First-principles data

Au2SiS3 in Cmc2_1 was studied in r2SCAN+rVV10, where its hole mass (along c) equals 0.42 m_e, its hole mass (along a) equals 0.67 m_e and its hole mass (along b) equals 1.4 m_e.

C12H10Dy2O16 (100) in P-1 (terminated by H over H, HO (out of DyCHO3), O (out of HO), H (out of HO), O, DyCO2 (out of DyCHO3), H and 2 C, from the bulk band edges) was studied in r2SCAN+rVV10 (remark: 4f levels left out), where its surface ionization energy equals 5.8 eV.

Free carriers (electrons) in Rh2O3(III)-type indium sesquioxide was studied in r2SCAN+SOC, where its highest power factor over relaxation time (300 K) equals 1.7 ×10¹⁰ W/(m K² s), its highest power factor over relaxation time (600 K) equals 5.0 ×10¹⁰ W/(m K² s) and its highest power factor over relaxation time (900 K) equals 9.0 ×10¹⁰ W/(m K² s).

NiAuTe2 in R-3m was studied in PBEsol+DMFT, where its largest lasting moment of a d shell in the paramagnet equals 0.123 μB, its largest instantaneous moment of a d shell equals 0.998 μB and its mass enhancement of the quasiparticles equals 1.200.

Within r²SCAN, Au2VTa2 in I4/mmm is found to have a shear modulus of 54.8 GPa, a Young's modulus of 151 GPa, a Poisson ratio of 0.38, a density of 16.1 g/cm³, a hydrostatic bulk modulus of 206 GPa and a universal anisotropy index of 0.79.

Within r²SCAN, Sc2La2Si2N in I4/mmm is found to have an electrons per atom (filled shells, Si 3p) of 3.2, a band centre from the Fermi level (filled shells, Si 3p) of -1.92 eV, an electrons per atom (filled shells, N 2p) of 4.1 and a band centre from the Fermi level (filled shells, N 2p) of -3.83 eV.

Within r2SCAN+U, MoKCs2F6 (111) in Fm-3m (terminated by half a plane of K over Cs) is found to have a surface energy of 0.4 J/m².

Within HSE06, MgBi2O4 (001) in C2/m (terminated by O over Bi, from the bulk band edges) is found to have a surface ionization energy of 6.0 eV.

ZnCsAs in P-6m2 was studied in r2SCAN+rVV10, where its energy above hull equals 0.0 meV/atom, its cohesive energy equals 2.42 eV/atom and its density equals 5.05 g/cm³.

Within r²SCAN, SrB4S7 (101) in Pmn2_1 (remark: may be polar) is found to have a surface energy of 0.5 J/m².

Ga migration by the interstitial mechanism in ZrSiO4 in I41/amd (zircon-type, charge +3) was studied in r²SCAN, where its migration barrier (along [0 0 1]) equals 0.30 eV and its upper bound on the migration barrier (in all three dimensions) equals 1.78 eV.

NpPb2Na3S6 in C2/m was studied in r²SCAN, where its electrons per atom (filled shells, Pb 6s) equals 1.9, its band centre from the valence band top (filled shells, Pb 6s) equals -6.46 eV, its electrons per atom (filled shells, Pb 6p) equals 1.5, its electrons per atom (filled shells, Np 6d) equals 2.5, its electrons per atom (filled shells, Np 5f) equals 3.9 and its band centre from the valence band top (filled shells, Np 5f) equals -1.04 eV.